Simulation summary

When C3CuHf4 (#194) is calculated with r2SCAN, the cell volume V is 222.7 Å³, the number of atoms in the cell is 16 and the volume per atom is 13.92 Å³.